First-principles data

r2SCAN meta-GGA gives K₂PdBrF₃ (space group Amm2, #38) an energy above the ground-state hull of 5 meV per atom, a cohesive energy (E_coh) of 3.52 eV atom⁻¹ and a mass per unit volume of 3.79 g cm⁻³.
HSE06 hybrid DFT predicts that In₂TaCl₆ (indium tantalum chloride) (space group I4/mmm, #139) has a calculated Eg (direct) of 1.38 eV.